Q: What does DFT-HSE06 give for SrCuMnGe2 in I-4m2?
A: The unit cell volume is 200.2 Å³, the number of formula units Z is 2 and the volume per atom is 20.02 Å³.

Q: What does DFT-PBEsol give for Cu1 Nb4 in No. 69?
A: The unit cell volume is 327.6 Å³ and the number of formula units Z is 4.

Task: estimate the BLYP+D3 result for cinnabar-type HgO.
Answer: unit cell volume (Z = 3) 99.38 Å³

Q: What does DFT-PBEsol give for B1 Ga3 Ta3 in No. 44?
A: The unit cell volume (14 atoms) is 201.9 Å³.

Q: What does DFT-PBE give for Li4 Nb3 O12 Ta1 in No. 146?
A: The unit cell volume (hexagonal axes) is 651.4 Å³ and the number of formula units Z is 3.

Q: What does DFT-r2SCAN give for ordered V₃Sn₀.₅Ge₀.₅ in No. 38?
A: The unit cell volume (16 atoms) is 231.5 Å³.

Task: estimate the DFT-PBEsol result for Se1 W2 in No. 12.
Answer: unit cell volume (Z = 8) 422.3 Å³ and volume per atom 17.60 Å³

Q: What does PET-OMat-S (machine-learned potential) give for Ga1 Rh1 Ru1 Ta1 in No. 216?
A: The unit cell volume (16 atoms) is 241.0 Å³ and the volume per atom is 15.06 Å³.